DFT results

Compound & Space group & Functional & Remark & Result \\
\hline
CoZnIn & Pmmm, No. 47 & DFT (r2SCAN) & - & unit cell volume 51.06 Å³; number of atoms in the cell 3 \\
CrW$_5$B$_8$ & C2, No. 5 & DFT (r2SCAN) & doubtful & unit cell volume (28 atoms) 264.9 Å³ \\